RbLiZn2O3 (P42/mnm) was studied in DFT-r2SCAN, where its mean atoms-in-molecules (AIM) charge on Rb equals 0.82 e, its mean atoms-in-molecules (AIM) charge on Li equals 0.88 e, its mean atoms-in-molecules (AIM) charge on Zn equals 1.22 e and its mean atoms-in-molecules (AIM) charge on O equals -1.38 e.

Within DFT-r2SCAN, Y9Mg4Pt (P63/mmc) is found to have a mean atoms-in-molecules (AIM) charge on Y of 0.74 e, a mean atoms-in-molecules (AIM) charge on Mg of -0.90 e and a mean atoms-in-molecules (AIM) charge on Pt of -3.08 e.

Within DFT-r2SCAN, hexagonal AuCdCe (P6̄2m, hexagonal) is found to have a mean atoms-in-molecules (AIM) charge on Ce of 1.49 e, a mean atoms-in-molecules (AIM) charge on Au of -1.35 e and a mean atoms-in-molecules (AIM) charge on Cd of -0.13 e.

tetragonal AgBiO₈W₂ (I4̄, tetragonal) was studied in DFT-r2SCAN, where its mean atoms-in-molecules (AIM) charge on Ag equals 0.80 e, its mean atoms-in-molecules (AIM) charge on Bi equals 2.16 e, its mean atoms-in-molecules (AIM) charge on W equals 2.98 e and its mean atoms-in-molecules (AIM) charge on O equals -1.11 e.

Within DFT-r2SCAN, tetragonal InLa₂Sn₉ (P4/mmm, tetragonal) is found to have a mean atoms-in-molecules (AIM) charge on La of 1.33 e, a mean atoms-in-molecules (AIM) charge on In of 0.23 e and a mean atoms-in-molecules (AIM) charge on Sn of -0.32 e.

hexagonal IrMg₃Y₃Zn₂ (P6̄2m, hexagonal) was studied in DFT-r2SCAN, where its mean atoms-in-molecules (AIM) charge on Y equals 1.53 e, its mean atoms-in-molecules (AIM) charge on Mg equals 1.35 e, its mean atoms-in-molecules (AIM) charge on Ir equals -4.02 e and its mean atoms-in-molecules (AIM) charge on Zn equals -2.31 e.

orthorhombic CoHfZr₂ (Cmcm, orthorhombic) was studied in DFT-r2SCAN, where its mean atoms-in-molecules (AIM) charge on Hf equals 0.62 e, its mean atoms-in-molecules (AIM) charge on Zr equals 0.64 e and its mean atoms-in-molecules (AIM) charge on Co equals -1.91 e.

Within DFT-r2SCAN, tetragonal AuRu₃Y₄ (P4/mmm, tetragonal) is found to have a mean atoms-in-molecules (AIM) charge on Y of 1.55 e, a mean atoms-in-molecules (AIM) charge on Ru of -1.60 e and a mean atoms-in-molecules (AIM) charge on Au of -1.42 e.